Task: estimate the r2SCAN result for PbYCuO<sub>3</sub> (Cmcm).
Answer: formation energy -2.09 eV/atom